Simulation summary

Te8WZr (P422, No. 89) by PET-OMat-S (machine-learned potential) => volume of the conventional unit cell (10 atoms) 303.6 Å³
Fe2PdS4 (Cmm2, No. 35) by r²SCAN+rVV10 => volume of the conventional unit cell (112 atoms) 2027 Å³
Ag4SnIn (P4/mmm) by PBEsol => volume of the conventional unit cell 113.2 Å³, number of atoms in the cell 6, volume per atom 18.86 Å³
Cs6Tl2Pb3Sn4 (P1) by r2SCAN => volume of the conventional unit cell 767.0 Å³, number of atoms in the cell 15
In2La4N3Na (R-3m, No. 166) by r2SCAN => volume of the conventional unit cell (hexagonal axes) 714.0 Å³, number of atoms in the cell 30
O6Pb2TiZr (R3m, No. 160) by PET-OMat-S (machine-learned potential) => volume of the conventional unit cell (hexagonal axes) 416.4 Å³, number of atoms in the cell 30, volume per atom 13.88 Å³
Cl6PtRb2 (Fm-3m, No. 225) by r²SCAN+rVV10 => volume of the conventional unit cell (Z = 4) 947.9 Å³, volume per atom 26.33 Å³
SiZr5 (Cmmm, No. 65) by HSE06 => volume of the conventional unit cell 250.6 Å³, number of formula units Z 2, volume per atom 20.89 Å³
rock-salt GeS (Fm-3m) by PBEsol => volume of the conventional unit cell 151.4 Å³, number of formula units Z 4
TcO(SO4) (C2/c) by HSE06 => volume of the conventional unit cell 345.2 Å³, number of atoms in the cell 28, volume per atom 12.33 Å³
A15 Nb3Te by r²SCAN+rVV10 => volume of the conventional unit cell (8 atoms) 145.1 Å³, volume per atom 18.14 Å³
InNiRuSc (F-43m, No. 216) by GAM => volume of the conventional unit cell (16 atoms) 263.6 Å³
GaLa3 (P6_3/mmc, No. 194) by r2SCAN => volume of the conventional unit cell (8 atoms) 240.3 Å³
Cs2PoF6 (P-3m1) by r2SCAN => volume of the conventional unit cell 186.0 Å³, number of atoms in the cell 9
Sn2Ta2SSe7 (P3m1) by rev-vdW-DF2 => volume of the conventional unit cell 285.1 Å³, number of formula units Z 1
AcMnOsGe2 (I-4m2) by r2SCAN => volume of the conventional unit cell (10 atoms) 199.8 Å³, volume per atom 19.98 Å³
C2Ge2PbSi3 (Cm, No. 8) by LDA => volume of the conventional unit cell (16 atoms) 282.6 Å³, volume per atom 17.66 Å³
Al4PSb3 (R3m, No. 160) by LDA => volume of the conventional unit cell (hexagonal axes) 627.9 Å³, number of formula units Z 3
BiVO4 (Pbcn) by r2SCAN => volume of the conventional unit cell (Z = 4) 319.2 Å³
D03 Mn3Si by PBE0 => volume of the conventional unit cell (16 atoms) 236.8 Å³
Ni2NBr (P-6m2) by r2SCAN (remark: doubtful) => volume of the conventional unit cell (Z = 1) 53.60 Å³
NNbO2Sr (P4mm, No. 99) by PBEsol => volume of the conventional unit cell (Z = 1) 67.98 Å³
HfNbZnC (P-3m1) by HISS => volume of the conventional unit cell 123.9 Å³, number of formula units Z 2, volume per atom 15.49 Å³
chalcopyrite AgGaSe2 (I-42d, No. 122) by r2SCAN => volume of the conventional unit cell (16 atoms) 399.6 Å³
Ga2IrSc (Cmcm, No. 63) by HSE06 => volume of the conventional unit cell (Z = 4) 269.6 Å³
AlTa6W (Pm-3, No. 200) by r2SCAN => volume of the conventional unit cell 140.1 Å³, number of atoms in the cell 8
MnRhTe (F-43m, No. 216) by r2SCAN => volume of the conventional unit cell (Z = 4) 231.2 Å³
O12Rb4Si5 (P-4, No. 81) by r²SCAN+rVV10 => volume of the conventional unit cell 334.9 Å³, number of formula units Z 1
Nb4RuTi4 (Fmmm, No. 69) by r2SCAN => volume of the conventional unit cell (36 atoms) 608.4 Å³
LaCuS2 (P63/mmc) by PBEsol => volume of the conventional unit cell (8 atoms) 229.6 Å³
AlAs5Ga2In2 (R3m, No. 160) by PBEsol => volume of the conventional unit cell (hexagonal axes) 745.3 Å³, number of formula units Z 3, volume per atom 24.84 Å³
BiInTe3 (C2/m, No. 12) by r²SCAN+D4 => volume of the conventional unit cell (Z = 4) 670.6 Å³